crystal, symmetry, method, result
PbCd2ZnSe4, P1, hybrid DFT (HSE06), cell volume V 435.5 Å³; number of atoms in the cell 16
InZrSe2S, P-3m1, r2SCAN+D3, volume of the conventional unit cell 258.5 Å³; number of formula units Z 2
B4 Hf3 In6 Sn3, P-3m1, DFT (r2SCAN), volume of the unit cell 312.0 Å³; number of atoms in the cell 16; volume per atom 19.50 Å³
Ac1 O6 Sr1 Ti2, Fm-3m, DFT (r2SCAN), cell volume 493.6 Å³; number of atoms in the cell 40; volume per atom 12.34 Å³
FeS (iron(II) sulfide), Pnma, r2SCAN+rVV10, unit cell volume (8 atoms) 148.7 Å³
YSi (yttrium monosilicide), P21/m, DFT-LDA, unit cell volume 82.23 Å³; number of atoms in the cell 4
NaBiF6 (sodium hexafluorobismuthate), R-3, hybrid DFT (HSE06), unit-cell volume (hexagonal axes) 447.8 Å³; number of formula units Z 3
Er1 K1 Te2, R-3m, rev-vdW-DF2, cell volume (hexagonal axes) 413.4 Å³; number of atoms in the cell 12; volume per atom 34.45 Å³
Hf2 Se1 Te5 Zr1, Cm, optB88-vdW, conventional cell volume (18 atoms) 555.3 Å³
Au1 I2 Rb1, C2/m, r2SCAN+rVV10, unit-cell volume (Z = 2) 315.6 Å³
Rb2InBiI6, R3, optB88-vdW, unit-cell volume (hexagonal axes) 1467 Å³; number of formula units Z 3
Cu2 Ni2 O5, P2/c, r2SCAN+U, volume of the unit cell (Z = 4) 356.4 Å³
Ba1 Ir1 Sb2, R-3m, r2SCAN+rVV10, unit cell volume (hexagonal axes) 323.2 Å³; number of formula units Z 3
Ir1 Li1 Pb1 Zr1, F-43m, DFT (r2SCAN), volume of the conventional unit cell (16 atoms) 280.5 Å³; volume per atom 17.53 Å³
Ca2CuO4, I4/mmm, MACE-MPA-0 (machine-learned potential), conventional cell volume 170.6 Å³; number of atoms in the cell 14
Al2 Ga1 In3 N5 P1, Cm, PET-MAD-S 1.6 (machine-learned potential), cell volume V (Z = 2) 341.4 Å³